Sc2RhIn [Fm-3m] by r2SCAN+rVV10 -> width of the hyperbolic range of photon energy 0.00 eV, chroma C* 17, lightness L* 62, redness a* 0.00, yellowness b* -17, least plasma energy over polarisations 4.91 eV
V2Fe3Si [I41/amd, no. 141] by r2SCAN meta-GGA -> width of the hyperbolic range of photon energy 0.00 eV, chroma C* 1, lightness L* 79.5, redness a* 1, yellowness b* 0.0, least plasma energy over polarisations 2.60 eV
ZrCoP [Pnma, no. 62] by r2SCAN meta-GGA -> width of the hyperbolic range of photon energy 0.00 eV, chroma C* 2, lightness L* 76.1, redness a* 2, yellowness b* 2, share of sunlight that a flat surface absorbs 46 %
Ta3Si [P42/n] by r2SCAN meta-GGA -> width of the hyperbolic range of photon energy 0.00 eV, chroma C* 3, lightness L* 78, redness a* 0.00, yellowness b* 3, least plasma energy over polarisations 1.63 eV
Na2Zn17 [R-3m, no. 166] by r2SCAN meta-GGA -> width of the hyperbolic range of photon energy 0.00 eV, chroma C* 0.0, lightness L* 90, redness a* 0.00, yellowness b* 0.0, least plasma energy over polarisations 5.21 eV
Fe4Ni3 [I4/mmm] by r2SCAN meta-GGA -> width of the hyperbolic range of photon energy 0.00 eV, chroma C* 2, lightness L* 82, redness a* -1, yellowness b* 2, least plasma energy over polarisations 6.14 eV
MnPt3 [I4/mmm, no. 139] by r2SCAN meta-GGA -> width of the hyperbolic range of photon energy 0.00 eV, chroma C* 2, lightness L* 84, redness a* -2, yellowness b* -1, least plasma energy over polarisations 3.71 eV
BaPd2Al2 [I4/mmm] by r2SCAN meta-GGA -> width of the hyperbolic range of photon energy 0.00 eV, chroma C* 23, lightness L* 85, redness a* -3, yellowness b* 23, least plasma energy over polarisations 4.68 eV